Computed values

Formula, Space group, Case, Theory, Remark, E_form [eV per atom], observed
Yb4Rh7Ge6, Im-3m, -, r2SCAN, -, -0.88, -
tetragonal ZrRuAg2, "P4/mmm, No. 123", -, PBEsol, -, -0.14, -
cubic Ru3Pd, "Pm-3m, No. 221", -, r2SCAN, -, 0.26, -
orthorhombic ZrSn2, "Fddd, No. 70", -, HSE06, -, -0.31, -
GeSc2Te4, I-4m2, -, r2SCAN, -, -0.94, -
trigonal Rb2NaIrCl6, "P-3m1, No. 164", -, HSE06, -, -1.55, -
orthorhombic TlMnIBr2, "Pnma, No. 62", -, HSEsol, -, -1.05, -
Na2InUTe4, P2/m, -, r2SCAN+rVV10, -, -0.92, -
ferroelectric LiNbO3, R3c, -, MS2, -, -2.74, formation enthalpy -1338 kJ/mol
rhombohedral AuSn2, "R-3m, No. 166", -, MACE-MPA-0 (machine-learned potential), doubtful: it relaxed to a cell whose proportions differ from the given one's by over 8%, -0.13, "AuSn2 (ε, Pbca): formation enthalpy -0.1466 eV/atom (273 K)"
spinel MnCr2S4, "Fd-3m, No. 227", -, r2SCAN, -, -1.11, -
monoclinic Bi2AsSe2, "C2/m, No. 12", -, LDA, -, -0.18, -
cubic UTi2, "Fd-3m, No. 227", -, LDA, -, 0.33, -
orthorhombic TiTaAl4, "Amm2, No. 38", -, MS-PBEl, -, -0.33, -
rhombohedral ordered AlP0.2As0.4Sb0.4, "R3m, No. 160", -, r2SCAN, -, -0.45, -
monoclinic HfZrAl3, "C2, No. 5", 4 + 4 superlattice, PBEsol, -, -0.48, -